Crystal	Space group	Case	Method	Result
Cs₂O₁₂PbW₃	#198	-	r2SCAN	energy of formation -2.2 eV/atom
Ho₂Se₆Tl₃Tm	#12	-	r2SCAN+rVV10	mean Bader charge (Tl) 0.58 e; mean Bader charge (Ho) 1.88 e; mean Bader charge (Tm) 1.90 e; mean Bader charge (Se) -1.23 e
BaRuSb₂	#63	-	r2SCAN+rVV10	calculated band gap 0.0 eV
Mg3Pb5S7Se	Cm	Cl substituting for S (site 7 of 7), 1 in 21	PBEsol	substitution energy -0.3 eV
beta-Ga₂O₃	-	V_O-Hᵢ associate	HSE06	metastable transition level above valence band (+3/+2) 3.03 eV; metastable transition level below conduction band (+3/+2) 1.16 eV
LuMo₂N₆Sc₃	#21	-	r2SCAN	largest atomic moment 1.13 μB; magnetisation 0.00 T
AsCa₈Sb₅	#82	-	r2SCAN+rVV10	electrons per atom (filled shells, As 4p) 4.9; band centre from the Fermi level (filled shells, As 4p) -1.30 eV
Ca2Pt2Sn	Immm	119Sn Mössbauer spectrum	r2SCAN	isomer shift against CaSnO3 or SnO2 (Sn) 1.66 mm/s; quadrupole splitting (Sn) 0.63 mm/s; field gradient Vzz (Sn) -7.09 ×10²¹ V/m²; field gradient's asymmetry (Sn) 0.67
La2YB10O19	C2	-	r2SCAN	volume 10 Å³/atom
Cu₂LuSi₂(103)	#139	outermost layer Cu, subsurface Si	r2SCAN	outer atoms move out from slab middle (Cu) -0.30 Å
Cd3(SH)S2Cl	P21/m	-	r2SCAN+rVV10	density 4.18 g/cm³; energy above competing phases 38 meV/atom; cohesive energy 2.86 eV/atom
AtBrCd	#11	-	r2SCAN+rVV10	electron mass (along b) 0.20 m_e; electron mass (at 3° from the normal to the bc plane) 0.21 m_e; electron mass (at 3° from c) 0.26 m_e